First-principles data

r²SCAN gives Ba2PuNbO6 [C2/m] a closest Nb–O contact distance of 2.01 Å, a closest Pu–O contact distance of 2.30 Å and a closest Ba–O contact distance of 2.72 Å. r²SCAN gives Sc3CuSe [C2/m] a nearest-neighbour Cu–Cu distance of 2.47 Å, a closest Sc–Cu contact distance of 2.66 Å, a closest Sc–Se contact distance of 2.76 Å and a nearest-neighbour Sc–Sc distance of 2.80 Å.